DFT results

1. LuZnSn2 [#129]: r2SCAN meta-GGA plasma energy 5.6 eV, root mean square Fermi speed 0.85 ×10⁶ m/s, coupling weighted logarithmic mean phonon energy 6.5 meV, coupling weighted root mean square phonon energy 10 meV, lambda times mean square phonon energy 73 meV², phonon energy below which half of lambda lies 8.0 meV
2. ZrTiCo2 [Fm-3m]: r2SCAN meta-GGA site moments (Zr) -0.19 μB, site moments (Ti) -0.35 μB, site moments (Co) 1.47 μB
3. CaNiPdAs2 [#119]: r2SCAN meta-GGA formation energy -0.72 eV per atom
4. CaO2H2(0001) on top of Mg3NF3(100): r²SCAN+rVV10 work of separation 0.688 J/m², shortest distance across 1.68 Å, interface dipole -1.73 eV
5. MgSi2B12 [#62], H_i defect: r²SCAN with HSE06 band edges transition level above valence band (+1/-1) 1.83 eV, transition level below conduction band (+1/-1) 0.80 eV
6. La4Ni3Sn8 [#25]: r2SCAN meta-GGA nearest neighbours (Ni–Sn) 2.49 Å, nearest neighbours (Sn–Sn) 2.86 Å, nearest neighbours (La–Sn) 3.34 Å
7. MgNiGe2O6 [P21/c]: r²SCAN+U formation energy -2.04 eV per atom
8. LiAgAl2Sn2Se8 [#44]: DFT-LDA calculated smallest direct gap 0.230 eV
9. Pt3PdGe4 [#6]: PET-OMat-S (machine-learned potential) lowest optical phonon at the zone centre (negative if imaginary) 44.09 cm⁻¹
10. Sc2ZrRu5Si2 [P4/mbm]: r2SCAN meta-GGA mean Bader basin volume (Sc) 10.7 Å³, mean Bader basin volume (Zr) 12.8 Å³, mean Bader basin volume (Ru) 20.4 Å³, mean Bader basin volume (Si) 10.1 Å³
11. BaSO4(211) slab [#215]: r2SCAN meta-GGA (remark: perhaps lowered by a distortion) surface energy 0.44 J/m²
12. Bi3GaO6 [#36], valence-band holes: HSE06 with spin–orbit coupling highest power factor over relaxation time (300 K) 13 ×10¹⁰ W/(m K² s), highest power factor over relaxation time (600 K) 22 ×10¹⁰ W/(m K² s), highest power factor over relaxation time (900 K) 25 ×10¹⁰ W/(m K² s)
13. Y6PdSi2 [P-62m]: r2SCAN meta-GGA interband ε2 (0.5 eV) 32, interband ε2 (0.75 eV) 38, interband ε2 (1 eV) 35, interband ε2 (1.25 eV) 26, interband ε2 (1.5 eV) 17, interband ε2 (2 eV) 12
14. PdAuV2S4 [#164]: r2SCAN meta-GGA sizes of spin moments (with spin-orbit coupling, V) 0.45 μB, net spin moment (with spin-orbit coupling) 0.00 μB per formula unit
15. Ba2Pd6InSi [#166]: r2SCAN meta-GGA plasma frequency 2.08 eV, rms Fermi velocity 1.99 ×10⁵ m/s, resistivity times mean free path 31.2 ×10⁻¹⁶ Ω m², lowest plasma frequency 1.73 eV, highest plasma frequency 2.24 eV, resistivity times mean free path along best axis 28.7 ×10⁻¹⁶ Ω m²
16. BaZrxHf1−xO3 (x = 0.5)–strontium hafnate heterointerface on SrHfO3(001): a dielectric-dependent hybrid with spin–orbit coupling (remark: this method failed a lab check: barrier for electrons) electron barrier from the first layer into the second 0.846 eV
17. TiFe2Al5 [#139]: r²SCAN with spin–orbit coupling spin magnetisation 0.46 T
18. Sr2BiRuO6 [P21/c]: r2SCAN meta-GGA Curie Weiss temperature -150 K
19. Ir6In5B2 [#189]: r2SCAN meta-GGA width of hyperbolic range 0.00 eV, mean interband ε2 from 800 to 2500 nm 36
20. BaAu4 [C2/m]: r2SCAN meta-GGA colour CIELAB (L*) 76, colour CIELAB (a*) -2, colour CIELAB (b*) 1, colour CIELAB (C*) 2
21. KCm2NbO6 [#12]: r²SCAN shifted to the HSE06 gap onset of direct absorption at 1 per μm 4.84 eV, calculated onset above band gap 0.64 eV, onset of direct absorption at 10 per μm 5.09 eV, direct absorption at 589 nm 0.00 per μm, efficiency of an ideal solar cell 0.5 μm thick by direct absorption 0.0 %
22. CsCeSeS [#187]: r²SCAN+rVV10 magnetisation 0.088 T
23. CsF2 [I4/mmm]: HSE06 hybrid DFT (remark: without LO-TO splitting) highest zone-center phonon 306 cm⁻¹
24. SOBr2 [P21/m]: rVV10 lowest optical phonon at the zone centre (negative if imaginary) 34.17 cm⁻¹
25. La2B3C2 [Cmmm]: r2SCAN meta-GGA resistivity times mean free path along worst axis 20.5 ×10⁻¹⁶ Ω m²
26. K3NpBr6 [#14]: r²SCAN+rVV10 site moments (Np) 3.76 μB
27. MnNi5In4 [#123]: PET-OMat-S (machine-learned potential) (remark: without LO-TO splitting) highest zone-center phonon 228 cm⁻¹
28. C10H17NO [#2]: r²SCAN+rVV10 quadrupole coupling size (N) 4.97 MHz, highest NQR line (N) 4.82 MHz
29. La5Ni2Sb [#140]: r2SCAN meta-GGA volume 28.4 Å³ per atom
30. SbTeI [#12], valence-band holes: r²SCAN with spin–orbit coupling (remark: The undoped crystal's own electrons and holes change the coefficient by 10 μV/K or more up to 10¹⁹ per cm³ at 900 K, and the second set's often at heavier doping and lower temperature too. Those values hang on the gap, and on giving electrons and holes the same relaxation time. r2SCAN usually makes a gap too narrow. HSE06 gives these bands a gap of 1.04 eV) Seebeck coefficient at 600 K (doping 1e+18 per cm³) 652 μV/K, Seebeck coefficient at 600 K (doping 1e+19 per cm³) 459 μV/K, Seebeck coefficient at 600 K (doping 1e+20 per cm³) 269 μV/K, Seebeck coefficient at 600 K (doping 1e+21 per cm³) 116 μV/K
31. Ca2SnO2Se2 [#12]: r2SCAN meta-GGA (remark: elastically unstable) density 4.70 g/cm³
32. high-temperature BaGeO3: r2SCAN meta-GGA energy above hull 15 meV/atom, cohesive energy 5.37 eV/atom, density 5.02 g/cm³; vs measured: BaGeO3 (hexagonal): density = 4.73 g/cm³